Al2V2SrO7 (P1) was studied in PBE+U, where its cell volume (12 atoms) equals 172.2 Å³ and its volume per atom equals 14.35 Å³.

Within PBE+D3(BJ), MoWTe4 (Pm) is found to have a cell volume of 293.9 Å³ and a number of formula units Z of 2.

Na2HF (R-3m) was studied in DFT (r2SCAN), where its cell volume (hexagonal axes, 12 atoms) equals 153.8 Å³.

Cr5Si (P-3m1) was studied in DFT (PBEsol), where its cell volume equals 66.79 Å³ and its number of formula units Z equals 1.

ZnCd3S3Te (P3m1) was studied in DFT (PBEsol), where its cell volume equals 203.3 Å³, its number of formula units Z equals 1 and its volume per atom equals 25.41 Å³.

HgPbSe2 (P-4m2) was studied in RPBE, where its cell volume (4 atoms) equals 148.7 Å³.

ZnGeSiO5 (P1) was studied in DFT (r2SCAN), where its cell volume equals 913.6 Å³ and its number of atoms in the cell equals 80.

AlGa4 (R-3) was studied in DFT (r2SCAN), where its cell volume (hexagonal axes) equals 569.1 Å³ and its number of atoms in the cell equals 30.

Within hybrid DFT (HSE06), Zn5HgMg2S8 (P3m1) is found to have a cell volume of 341.3 Å³ and a number of atoms in the cell of 16.

In2CuPd3 (P4/mmm) was studied in DFT (PBEsol), where its cell volume (6 atoms) equals 94.22 Å³.

Within PET-OMat-S (machine-learned potential), NiCoSi4 (C2/m) is found to have a cell volume of 310.7 Å³ and a number of formula units Z of 4.

Bi2Cd2RbCs (P4mm) was studied in DFT (PBEsol), where its cell volume (6 atoms) equals 219.1 Å³.

moschelite (HgI) (I4/mmm) was studied in PBEsol+D3(BJ) (remark: doubtful: it relaxed to a cell whose proportions differ from the given one's by over 8%), where its cell volume equals 230.6 Å³ and its number of atoms in the cell equals 8.

Within DFT (r2SCAN), TlLi2PBr6 (R-3) is found to have a cell volume (hexagonal axes, Z = 3) of 904.1 Å³ and a volume per atom of 30.14 Å³.

Within PET-OMAD-S (machine-learned potential), Bi3Sb2Te5 (R-3m) is found to have a cell volume (hexagonal axes) of 932.1 Å³ and a number of atoms in the cell of 30.

Within DFT (r2SCAN), L12 LaSn3 (Pm-3m) is found to have a cell volume of 110.1 Å³ and a number of atoms in the cell of 4.

Within vdW-DF2, Nb5TiN6 (P-6m2) is found to have a cell volume (Z = 1) of 135.9 Å³ and a volume per atom of 11.32 Å³.

Within DFT (r2SCAN), AlTi5Sb2 (I4/mcm) is found to have a cell volume of 569.6 Å³ and a number of formula units Z of 4.

2H-tungsten(IV) selenide (P63/mmc) was studied in r2SCAN+D4, where its cell volume equals 124.9 Å³ and its number of atoms in the cell equals 6.

Within PBE+D3(BJ), IrAsI (P3m1) is found to have a cell volume of 66.92 Å³ and a number of atoms in the cell of 3.

TlCuMnS2 (I-4m2) was studied in DFT (r2SCAN), where its cell volume (10 atoms) equals 205.9 Å³ and its volume per atom equals 20.59 Å³.

Co9NaSi4 (I4/mcm) was studied in DFT (r2SCAN), where its cell volume equals 670.3 Å³, its number of atoms in the cell equals 56 and its volume per atom equals 11.97 Å³.

Within PET-OMat-S (machine-learned potential), VTa7 (Pmmm) is found to have a cell volume (8 atoms) of 141.8 Å³.

Within optPBE-vdW, In8CuAgNi2 (P422) is found to have a cell volume of 250.3 Å³, a number of atoms in the cell of 12 and a volume per atom of 20.86 Å³.